Simulation summary

Ge3N8Si3 [P-6, No. 174] by PET-OMAD-S (machine-learned potential) => unit cell volume (14 atoms) 159.3 Å³, volume per atom 11.38 Å³
Ni21In14Sn5Sb2 [P6/mmm] by r2SCAN => unit cell volume 713.6 Å³, number of formula units Z 1
Al2As3Ga [Cc, No. 9] by r2SCAN => unit cell volume 548.4 Å³, number of formula units Z 4
LaYAl2O6 [P4/mmm] by SevenNet-0 (machine-learned potential) => unit cell volume (10 atoms) 106.8 Å³
InN2Sc [R-3m, No. 166] by AM05 => unit cell volume (hexagonal axes) 284.7 Å³, number of atoms in the cell 24
BaPbS2 [R-3m, No. 166] by WC => unit cell volume (hexagonal axes, 12 atoms) 348.4 Å³
SrAl2SnSi [I4mm] by LDA => unit cell volume 222.0 Å³, number of atoms in the cell 10
N2OTi2 [C2/m, No. 12] by MACE-MPA-0 (machine-learned potential) => unit cell volume (20 atoms) 221.6 Å³
GeSe4Zn2 [I-4, No. 82] by HSE06 => unit cell volume 338.8 Å³, number of formula units Z 2
Hf3S2Se3Te [P3m1, No. 156] by r2SCAN+rVV10 => unit cell volume 226.0 Å³, number of formula units Z 1
YNiMnZn [R3m] by vdW-DF-C09 => unit cell volume (hexagonal axes, 12 atoms) 204.0 Å³
WPd4 [I4/m] by MACE-MPA-0 (machine-learned potential) => unit cell volume 152.5 Å³, number of atoms in the cell 10
PtRh4Sn3Sr2 [P-4m2, No. 115] by r2SCAN => unit cell volume 214.5 Å³, number of formula units Z 1
ScTi2Zn6 [P6/mmm] by PBEsol => unit cell volume 136.8 Å³, number of formula units Z 1
CoO8Sr4Ti [Cmmm, No. 65] by PBEsol => unit cell volume (28 atoms) 358.3 Å³, volume per atom 12.80 Å³
O2Ti [C2/m, No. 12] by r2SCAN+SOC => unit cell volume 210.3 Å³, number of atoms in the cell 18
MoPt3 [Pmmm, No. 47] by r2SCAN+rVV10 => unit cell volume 60.12 Å³, number of atoms in the cell 4, volume per atom 15.03 Å³
La2NSc2Sn2 [I4/mmm, No. 139] by rSCAN => unit cell volume 344.3 Å³, number of formula units Z 2
double perovskite AlO6SbSr2 by HSE06 => unit cell volume (Z = 4) 467.2 Å³
OScTi [P4/nmm, No. 129] by r2SCAN => unit cell volume 80.04 Å³, number of atoms in the cell 6
InLaMg [Imma, No. 74] by r2SCAN => unit cell volume (Z = 4) 324.7 Å³, volume per atom 27.06 Å³
CSbZr2 [P63/mmc, No. 194] by rev-vdW-DF2 => unit cell volume (8 atoms) 142.9 Å³
FeGeRuZr [F-43m, No. 216] by SevenNet-0 (machine-learned potential) => unit cell volume (16 atoms) 236.6 Å³
ScIn2Sn [P4/mmm] by r2SCAN => unit cell volume (4 atoms) 93.04 Å³